monoclinic CuLa3O5 [P2_1/m] by PET-MAD, harmonic, on a structure that the potential relaxed and DFT didn't -> upper-to-lower edge frequency ratio of the lowest phonon band gap (machine-learning potential, 1 if no gap) 1.08, zero-point vibrational energy (ZPVE) from a machine-learning interatomic potential 48.1 meV atom⁻¹, vibrational entropy at 298 K from a machine-learning potential 240.3 J/(mol K)
orthorhombic ZnSr4O5 [Pca2_1] by PET-MAD, harmonic, on a structure that the potential relaxed and DFT didn't -> upper-to-lower edge frequency ratio of the lowest phonon band gap (machine-learning potential, 1 if no gap) 1, zero-point vibrational energy (ZPVE) from a machine-learning interatomic potential 44.2 meV atom⁻¹, vibrational entropy at 298 K from a machine-learning potential 268 J/(mol K)
triclinic Cu4SO4Te [P1] by PET-OMat, harmonic, on a structure that the potential relaxed and DFT didn't -> upper-to-lower edge frequency ratio of the lowest phonon band gap (machine-learning potential, 1 if no gap) 1.03, zero-point vibrational energy (ZPVE) from a machine-learning interatomic potential 58.6 meV atom⁻¹, vibrational entropy at 298 K from a machine-learning potential 292 J/(mol K)
SnNbF6 [C2/m] by PET-OMat, harmonic, on a structure that the potential relaxed and DFT didn't -> upper-to-lower edge frequency ratio of the lowest phonon band gap (machine-learning potential, 1 if no gap) 1, zero-point vibrational energy (ZPVE) from a machine-learning interatomic potential 44.0 meV atom⁻¹, vibrational entropy at 298 K from a machine-learning potential 219.2 J/(mol K)